DFT results

Within r²SCAN, orthorhombic Co4 Ir3 [Imm2] (remark: not the ground state) is found to have a unit-cell volume of 174.8 Å³ and a number of atoms in the cell of 14.
Within r²SCAN, orthorhombic Bi1 Ca1 Li1 [Pnma] is found to have a volume of the conventional unit cell (12 atoms) of 312.4 Å³ and a volume per atom of 26.03 Å³.
orthorhombic Al1 Co1 [Pmm2] was studied in PBE, where its unit cell volume equals 97.94 Å³ and its number of formula units Z equals 4.
tetragonal Au2 Cu1 In1 [P4/mmm] was studied in vdW-DF-C09, where its unit cell volume equals 67.71 Å³ and its number of atoms in the cell equals 4.
MoGeSi [Cmmm] was studied in rev-vdW-DF2, where its volume of the unit cell (Z = 4) equals 176.5 Å³ and its volume per atom equals 14.71 Å³.
Within r²SCAN+rVV10, tetragonal Br4 Pb1 Sn1 [P4/nmm] is found to have a volume of the conventional unit cell of 363.5 Å³ and a number of formula units Z of 2.
monoclinic ordered SnTe$_{0.5}$SSe$_{0.5}$ [Cm] was studied in PBE+D3(BJ), where its unit cell volume (12 atoms) equals 304.3 Å³.
Within PBE, wurtzite SiGe [P63mc] is found to have a unit-cell volume of 88.30 Å³, a number of atoms in the cell of 4 and a volume per atom of 22.08 Å³.
tetragonal Ba2 Ge2 O8 V1 [P4bm] was studied in PBE+U, where its unit cell volume (Z = 2) equals 424.8 Å³ and its volume per atom equals 16.34 Å³.
orthorhombic H3 Os1 Y1 [Cmcm] was studied in PBEsol, where its unit-cell volume (20 atoms) equals 197.4 Å³.
Within PBE, CsCl-type RbBr [Pm-3m] is found to have a unit cell volume (2 atoms) of 74.13 Å³.
Within HISS, monoclinic Ca5 Nb1 O6 [C2/m] is found to have a cell volume V of 313.4 Å³ and a number of atoms in the cell of 24.
trigonal RhC$_6$N$_6$H$_3$ [P$\bar{3}$1m] was studied in HSE06, where its cell volume V (16 atoms) equals 221.0 Å³.
Within PET-MAD-S 1.6 (machine-learned potential), orthorhombic Bi1 Cu3 In2 [Amm2] is found to have a cell volume V of 233.5 Å³, a number of atoms in the cell of 12 and a volume per atom of 19.46 Å³.
Within r²SCAN, monoclinic Cd2 Cu2 O5 [P2/c] is found to have a volume of the unit cell of 439.6 Å³, a number of formula units Z of 4 and a volume per atom of 12.21 Å³.
Within BEEF-vdW, rhombohedral Ga1 N1 Ti2 [R$\bar{3}$m] is found to have a conventional cell volume (hexagonal axes) of 158.4 Å³ and a number of atoms in the cell of 12.
Within r²SCAN, tetragonal Cu1 H2 Zr2 [I4/mmm] is found to have a unit cell volume (10 atoms) of 124.7 Å³.
trigonal Pd2 Pt3 Zn4 [P$\bar{3}$m1] was studied in r²SCAN, where its conventional cell volume equals 128.2 Å³, its number of atoms in the cell equals 9 and its volume per atom equals 14.24 Å³.
Within r²SCAN+rVV10, tetragonal KHF$_2$ is found to have a unit cell volume of 206.7 Å³ and a number of formula units Z of 4.
monoclinic Cs1 O8 P2 Ta1 [C2/m] was studied in r²SCAN+rVV10, where its cell volume V equals 390.1 Å³ and its number of atoms in the cell equals 24.
tetragonal Co1 Hf1 Pt2 [P4/mmm] was studied in r²SCAN, where its unit cell volume equals 60.27 Å³, its number of formula units Z equals 1 and its volume per atom equals 15.07 Å³.
Within r²SCAN, orthorhombic Au1 Li1 Na2 O2 [Fmmm] is found to have a unit cell volume of 763.7 Å³ and a number of atoms in the cell of 48.
Within LAK, hexagonal Mo1 Rh1 [P$\bar{6}$m2] is found to have a volume of the conventional unit cell (2 atoms) of 30.49 Å³.
tetragonal Au2 Bi2 In1 Sb1 [P$\bar{4}$m2] was studied in r²SCAN+SOC, where its volume of the unit cell equals 163.3 Å³ and its number of atoms in the cell equals 6.
Within GFN1-xTB (tight binding), tetragonal Al2 As2 In1 P1 [I$\bar{4}$m2] is found to have a cell volume of 279.2 Å³, a number of formula units Z of 2 and a volume per atom of 23.26 Å³.
cubic Rh1 Ru1 Sn1 Zn1 [F$\bar{4}$3m] was studied in PET-OMat-S (machine-learned potential), where its unit cell volume (16 atoms) equals 245.4 Å³.
orthorhombic Nb1 Pd1 Ti2 [Cmmm] was studied in HSE06, where its conventional cell volume (Z = 2) equals 130.8 Å³ and its volume per atom equals 16.35 Å³.
monoclinic Al2 Ca1 O4 [P2$_1$/m] was studied in r²SCAN+rVV10, where its volume of the unit cell (Z = 2) equals 143.2 Å³.
hcp Ga was studied in PBEsol, where its unit-cell volume equals 35.78 Å³ and its number of atoms in the cell equals 2.
Eu2NdCd11 [Immm] was studied in PBE+U, where its unit cell volume (28 atoms) equals 729.4 Å³.
CdCr$_2$S$_4$ thiospinel was studied in PET-OMat-S (machine-learned potential), where its cell volume V (Z = 8) equals 1098 Å³ and its volume per atom equals 19.61 Å³.
tetragonal B2 Fe1 Ni1 [I4$_1$md] was studied in PBEsol, where its conventional cell volume (Z = 4) equals 124.2 Å³.